With r2SCAN+U+rVV10, we obtain for rhombohedral Sb2Te3 [R-3m] a magnetic moment per formula unit of 0.00 μB.